Computed values

wurtzite magnesium telluride (MgTe)
functional: PET-OMAD-S (machine-learned potential)
lowest q = 0 optical phonon frequency ν_opt (minus sign if imaginary): 35.43 cm⁻¹
mean coefficient of linear thermal expansion at T = 300 K: 1.048 ×10⁻⁶ K⁻¹
CTE perpendicular to c at 300 K: 0.919 ×10⁻⁶ K⁻¹
CTE ∥ c at 300 K: 1.306 ×10⁻⁶ K⁻¹
average Grüneisen parameter at 300 K: 0.097
isobaric heat capacity at 300 K: 47.00 J/(mol K)

scheelite-type barium tungstate (BaWO4) (I4_1/a, no. 88), initially I41/a
functional: GGA-PBEsol
lowest q = 0 optical phonon frequency ν_opt (minus sign if imaginary): 57.80 cm⁻¹
mean coefficient of linear thermal expansion at T = 300 K: 12.03 ×10⁻⁶ K⁻¹
average Grüneisen parameter at 300 K: 1.146
isobaric heat capacity at 300 K: 118.20 J/(mol K)
entropy at 298.15 K: 156.06 J/(mol K)
observed: linear thermal expansion coefficient 23 10⁻⁶/K (tetragonal, along c), heat capacity 133.8 J/(mol K) (298 K), standard entropy 152 J/(mol K) (tetragonal)

SiGe (Pnnm, no. 58)
functional: GGA-PBEsol
lowest q = 0 optical phonon frequency ν_opt (minus sign if imaginary): 67.94 cm⁻¹
mean coefficient of linear thermal expansion at T = 300 K: 3.949 ×10⁻⁶ K⁻¹
average Grüneisen parameter at 300 K: 0.571
isobaric heat capacity at 300 K: 43.18 J/(mol K)
entropy at 298.15 K: 51.58 J/(mol K)

hexagonal molybdenum phosphide (MoP)
functional: r²SCAN
lowest q = 0 optical phonon frequency ν_opt (minus sign if imaginary): 396.9 cm⁻¹
mean coefficient of linear thermal expansion at T = 300 K: 5.410 ×10⁻⁶ K⁻¹
CTE perpendicular to c at 300 K: 5.719 ×10⁻⁶ K⁻¹
CTE ∥ c at 300 K: 4.791 ×10⁻⁶ K⁻¹
average Grüneisen parameter at 300 K: 1.494
isobaric heat capacity at 300 K: 42.94 J/(mol K)